Formula  Space group  Theory  Remark  Result
InLi3O8V2  P4332  r2SCAN meta-GGA  -  total magnetic moment 0.00 μB/formula unit
PaPt2Y  Pmn21  r2SCAN meta-GGA  -  magnetic moment per formula unit 0.00 μB
MnNi2O6Re  R3  r2SCAN meta-GGA  -  magnetic moment 2.0 μB per formula unit
Fe2MnSi  Fm-3m  WC  other calculations of this phase find no net moment  magnetic moment 3.00 μB per formula unit